Simulation summary

Q: What does r2SCAN+rVV10 give for Cs2Na2BaSb2 (#166)?
A: The unit cell volume (hexagonal axes) is 824.5 Å³, the number of formula units Z is 3 and the volume per atom is 39.26 Å³.

Q: What does r²SCAN give for Ac6TaO12 (#148)?
A: The unit cell volume (hexagonal axes) is 1006 Å³, the number of atoms in the cell is 57 and the volume per atom is 17.65 Å³.

Q: What does SevenNet-0 (machine-learned potential) give for IrAu5 (Cmmm)?
A: The unit cell volume is 208.4 Å³, the number of atoms in the cell is 12 and the volume per atom is 17.36 Å³.

Task: estimate the GGA-PBEsol result for ScTi2PtN (#140).
Answer: unit cell volume (20 atoms) 282.7 Å³ and volume per atom 14.14 Å³